First-principles data

Crystal, Space group, Functional, Result
thallium calcium manganese bromide (TlCaMnBr5), "C2/c, no. 15", r2SCAN+U+rVV10, unit cell volume (32 atoms) 1079 Å³
intermetallic NbCo, "Pm-3m, no. 221", DFT (PBE), unit cell volume 29.50 Å³; number of formula units Z 1
BaIn2P2, P63/mmc, r2SCAN+rVV10, unit cell volume (Z = 2) 277.5 Å³
titanium manganese iron nitride (Ti3MnFe2N), "Fd-3m, no. 227", DFT (PBEsol), unit cell volume 1300 Å³; number of formula units Z 16; volume per atom 11.61 Å³
scandium gallium aluminum sulfide (Sc2GaAlS6), "Cm, no. 8", DFT (PBEsol), unit cell volume 393.5 Å³; number of atoms in the cell 20
cesium hexafluorotantalate (CsTaF6), "R-3, no. 148", PBE0, "unit cell volume (hexagonal axes, Z = 3) 486.7 Å³"
Sn4PbSeTe4, "Cm, no. 8", PET-OMat-S (machine-learned potential), unit cell volume 653.3 Å³; number of formula units Z 2
intermetallic LaPdIn2, "Cmcm, no. 63", r2SCAN meta-GGA, unit cell volume (Z = 4) 381.8 Å³
cadmium magnesium oxide (Cd3Mg4O7), "Imm2, no. 44", DFT (PBEsol), unit cell volume (Z = 2) 380.3 Å³
yttrium scandium aluminum oxide (Y2ScAlO6), "P4/mmm, no. 123", PW91, unit cell volume 114.8 Å³; number of formula units Z 1
cobalt monogermanide (CoGe), "P6/mmm, no. 191", r2SCAN meta-GGA, unit cell volume 80.76 Å³; number of formula units Z 3
hcp vanadium, -, DFT (PBEsol), unit cell volume 26.82 Å³; number of atoms in the cell 2